Computed values

DyHCl2 (P21/m) was studied in r2SCAN+rVV10, where its ΔH$_f$ equals -2.02 eV per atom.
Ba2YSnO6 (Fm-3m, cubic) was studied in DFT (r2SCAN), where its ΔH$_f$ equals -2.75 eV per atom.
CdAl$_2$SiO$_6$ (C2/c, monoclinic) was studied in DFT (r2SCAN), where its ΔH$_f$ equals -2.78 eV per atom.
C$_{20}$H$_{16}$Cd$_2$N$_{10}$O$_{16}$ (P$\bar{1}$, triclinic) was studied in r2SCAN+rVV10, where its ΔH$_f$ equals -0.35 eV per atom.
Within DFT (r2SCAN), intermetallic TaRhPtCu (F$\bar{4}$3m, cubic) is found to have a ΔH$_f$ of -0.46 eV per atom.
CuBO$_2$ (I$\bar{4}$2d, tetragonal) was studied in DFT (r2SCAN), where its ΔH$_f$ equals -1.60 eV per atom.
Within DFT (r2SCAN), BaSrAu$_2$Si$_2$ (barium strontium gold silicide) (P$\bar{6}$m2, hexagonal) is found to have a ΔH$_f$ of -0.69 eV per atom.
intermetallic HfCuAg$_2$ (P4, tetragonal) was studied in DFT (r2SCAN), where its ΔH$_f$ equals -0.02 eV per atom.